First-principles data

## tetragonal Au2Y (space group #139)
DFT (LDA) results
unit cell volume: 117.5 Å³
number of formula units Z: 2
volume per atom: 19.58 Å³

## monoclinic MnNiY2O6 (space group #14)
r²SCAN+U results
unit cell volume (Z = 2): 217.0 Å³

## rock-salt MgSe (space group #225)
MS-B86bl results
cell volume V: 167.2 Å³
number of formula units Z: 4

## tetragonal Pd3Pt4Mn (space group #139)
DFT (PBEsol) results
cell volume V (16 atoms): 233.0 Å³